DFT results

We ran r²SCAN on AuCaZn3 (I4mm) and found that its energy above hull is 37 meV/atom, its cohesive energy is 2.39 eV/atom, its states at Fermi level is 0.43 per eV per atom, its unenhanced Sommerfeld coefficient is 5.10 mJ/(mol K²), its density is 7.51 g/cm³ and its formation energy with spin-orbit coupling is -0.418 eV/atom.
When In3SnSr2 (Cm) is calculated with r²SCAN, the energy above hull is 51 meV/atom, the cohesive energy is 2.92 eV/atom, the states at Fermi level is 0.38 per eV per atom, the unenhanced Sommerfeld coefficient is 5.34 mJ/(mol K²), the density is 5.84 g/cm³ and the formation energy with spin-orbit coupling is -0.580 eV/atom.
We ran r²SCAN on CoNi9Pt2 (P4/mmm) and found that its energy above hull is 9 meV/atom, its cohesive energy is 4.89 eV/atom, its states at Fermi level is 1.18 per eV per atom, its unenhanced Sommerfeld coefficient is 33.4 mJ/(mol K²), its density is 11.79 g/cm³ and its formation energy with spin-orbit coupling is -0.053 eV/atom.
We ran r²SCAN on AlSiTa6 (Pm-3) and found that its energy above hull is 132 meV/atom, its cohesive energy is 7.22 eV/atom, its states at Fermi level is 1.28 per eV per atom, its unenhanced Sommerfeld coefficient is 24.16 mJ/(mol K²), its density is 13.95 g/cm³ and its formation energy with spin-orbit coupling is -0.229 eV/atom.
When ZrRuPt2 (P4/mmm) is calculated with r²SCAN, the energy above hull is 27 meV/atom, the cohesive energy is 6.68 eV/atom, the states at Fermi level is 0.62 per eV per atom, the unenhanced Sommerfeld coefficient is 5.84 mJ/(mol K²), the density is 15.31 g/cm³ and the formation energy with spin-orbit coupling is -0.828 eV/atom.
When Mg2MnNi2 (Immm) is calculated with r²SCAN, the energy above hull is 87 meV/atom, the cohesive energy is 3.29 eV/atom, the states at Fermi level is 0.44 per eV per atom, the unenhanced Sommerfeld coefficient is 5.20 mJ/(mol K²) and the density is 4.84 g/cm³.
When GaYZn11 (C2/m) is calculated with r²SCAN, the energy above hull is 21 meV/atom, the cohesive energy is 1.97 eV/atom, the states at Fermi level is 0.22 per eV per atom, the unenhanced Sommerfeld coefficient is 6.6 mJ/(mol K²) and the density is 7.33 g/cm³.
When AcAmN2 (R-3m) is calculated with r²SCAN, the energy above hull is 88 meV/atom, the cohesive energy is 5.05 eV/atom, the states at Fermi level is 0.54 per eV per atom, the unenhanced Sommerfeld coefficient is 5.08 mJ/(mol K²), the density is 11.43 g/cm³ and the formation energy with spin-orbit coupling is -1.267 eV/atom.
When Ba2Rh5Sn4 (Fmmm) is calculated with r²SCAN, the energy above hull is 22 meV/atom, the cohesive energy is 4.63 eV/atom, the states at Fermi level is 0.51 per eV per atom, the unenhanced Sommerfeld coefficient is 13.2 mJ/(mol K²), the density is 8.30 g/cm³ and the formation energy with spin-orbit coupling is -0.598 eV/atom.
When TiIrGe (P-62c) is calculated with r²SCAN, the energy above hull is 0.0 meV/atom, the cohesive energy is 6.01 eV/atom, the states at Fermi level is 0.42 per eV per atom, the unenhanced Sommerfeld coefficient is 2.97 mJ/(mol K²), the density is 11.2 g/cm³ and the formation energy with spin-orbit coupling is -0.779 eV/atom.
When Ca4N8TaZr3 (R-3m) is calculated with r²SCAN, the energy above hull is 0.0 meV/atom, the cohesive energy is 6.17 eV/atom, the states at Fermi level is 0.13 per eV per atom, the unenhanced Sommerfeld coefficient is 5.0 mJ/(mol K²), the density is 5.85 g/cm³ and the formation energy with spin-orbit coupling is -1.695 eV/atom.
We ran r²SCAN on Hf2NPtTi (P4/mmm) and found that its energy above hull is 98 meV/atom, its cohesive energy is 6.86 eV/atom, its states at Fermi level is 0.42 per eV per atom, its unenhanced Sommerfeld coefficient is 4.95 mJ/(mol K²), its density is 13.1 g/cm³ and its formation energy with spin-orbit coupling is -1.287 eV/atom.
We ran r²SCAN on BPd2RhY (P4/mmm) and found that its energy above hull is 96 meV/atom, its cohesive energy is 5.51 eV/atom, its states at Fermi level is 0.67 per eV per atom, its unenhanced Sommerfeld coefficient is 7.95 mJ/(mol K²) and its density is 9.01 g/cm³.
We ran r²SCAN on RhSr3Zn (Pmmn) and found that its energy above hull is 80 meV/atom, its cohesive energy is 2.68 eV/atom, its states at Fermi level is 0.60 per eV per atom, its unenhanced Sommerfeld coefficient is 7.05 mJ/(mol K²) and its density is 4.34 g/cm³.
When B3C4Tm4 (P-1) is calculated with r²SCAN, the energy above hull is 0.0 meV/atom, the states at Fermi level is 0.15 per eV per atom, the unenhanced Sommerfeld coefficient is 4.0 mJ/(mol K²) and the density is 8.84 g/cm³.
When Ba3AgAu3 (Imm2) is calculated with r²SCAN, the energy above hull is 19 meV/atom, the cohesive energy is 3.43 eV/atom, the states at Fermi level is 0.65 per eV per atom, the unenhanced Sommerfeld coefficient is 10.78 mJ/(mol K²), the density is 8.21 g/cm³ and the formation energy with spin-orbit coupling is -0.672 eV/atom.
We ran r²SCAN on MgNi4P3 (P4/mmm) and found that its energy above hull is 7 meV/atom, its cohesive energy is 4.39 eV/atom, its states at Fermi level is 0.53 per eV per atom, its unenhanced Sommerfeld coefficient is 9.92 mJ/(mol K²) and its density is 5.82 g/cm³.
When Ir3MnTi4 (I4/mmm) is calculated with r²SCAN, the energy above hull is 42 meV/atom, the cohesive energy is 6.20 eV/atom, the states at Fermi level is 0.73 per eV per atom, the unenhanced Sommerfeld coefficient is 13.76 mJ/(mol K²), the density is 11.85 g/cm³ and the formation energy with spin-orbit coupling is -0.776 eV/atom.
When Ge3Pu (Pm-3m) is calculated with r²SCAN, the energy above hull is 16 meV/atom, the cohesive energy is 4.11 eV/atom, the states at Fermi level is 0.79 per eV per atom, the unenhanced Sommerfeld coefficient is 7.44 mJ/(mol K²), the density is 9.94 g/cm³ and the formation energy with spin-orbit coupling is -0.383 eV/atom. Measurements on Ge3Pu (Pm-3m) find a density of 10.07 g/cm³ (AuCu3 type, X-ray).
We ran r²SCAN on Ba2Zn3SnGe4 (P-4m2) and found that its energy above hull is 61 meV/atom, its cohesive energy is 3.10 eV/atom, its states at Fermi level is 0.20 per eV per atom, its unenhanced Sommerfeld coefficient is 4.7 mJ/(mol K²), its density is 6.29 g/cm³ and its formation energy with spin-orbit coupling is -0.378 eV/atom.
When La2YMg6 (P6/mmm) is calculated with r²SCAN, the energy above hull is 41 meV/atom, the cohesive energy is 2.57 eV/atom, the states at Fermi level is 0.79 per eV per atom, the unenhanced Sommerfeld coefficient is 16.83 mJ/(mol K²) and the density is 3.41 g/cm³.
We ran r²SCAN on Ga2Mn (P4/mmm) and found that its energy above hull is 19 meV/atom, its cohesive energy is 3.13 eV/atom, its states at Fermi level is 0.50 per eV per atom, its unenhanced Sommerfeld coefficient is 3.54 mJ/(mol K²) and its density is 6.60 g/cm³.
We ran r²SCAN on MgTi2Se4 (C2/m) and found that its energy above hull is 12 meV/atom, its cohesive energy is 4.41 eV/atom, its states at Fermi level is 0.24 per eV per atom, its unenhanced Sommerfeld coefficient is 3.99 mJ/(mol K²) and its density is 4.90 g/cm³.
We ran r²SCAN on Ca2HfO6Sc (P21/c) and found that its energy above hull is 113 meV/atom, its cohesive energy is 6.49 eV/atom, its states at Fermi level is 0.73 per eV per atom, its unenhanced Sommerfeld coefficient is 17.2 mJ/(mol K²), its density is 5.24 g/cm³ and its formation energy with spin-orbit coupling is -3.330 eV/atom.